Simulation summary

At the PET-OMat-S (machine-learned potential) level, ScRuGa (Imma) shows a bulk modulus K of 132 GPa.
At the PET-OMat-S (machine-learned potential) level, Zr₂Ti₅C₃N₄ (R3m) shows a bulk modulus K of 249 GPa.
According to r²SCAN+rVV10, YbBr₂ (ytterbium(II) bromide) (Pbca) has a bulk modulus K of 33 GPa.
At the r²SCAN level, Hf₃Co₂Zn₃ (P-62m) shows a bulk modulus K of 127 GPa.
At the PET-OMAD-S (machine-learned potential) level, HfAg₂In (F-43m) shows a bulk modulus K of 106 GPa.
According to r²SCAN, AlVBO₄ (Imma) has a bulk modulus K of 257 GPa.
At the LDA level, MgPt₆Ag (Fm-3m) shows a bulk modulus K of 244 GPa.
According to r²SCAN, Rh₆IrGa (P4/mmm) has a bulk modulus K of 269 GPa.
At the r²SCAN level, HoGa₃ (P6₃/mmc) shows a bulk modulus K of 79 GPa.
According to r²SCAN, CaCuAu (C2/m) has a bulk modulus K of 72 GPa.
According to r²SCAN, GeSi₂O₆ (C2/c) has a bulk modulus K of 25 GPa.
At the GGA-PBEsol level, Mg₄CuGa (I422) shows a bulk modulus K of 54 GPa.